formula	symmetry	functional	magnetic moment [μB/formula unit]
Ta3V7P6	P-62m	PBE	0.00